1. GaZnSr [Imm2, #44]: DFT (r2SCAN) wavelength (dip in reflectance) 410 nm, reflectance (dip in reflectance) 50 %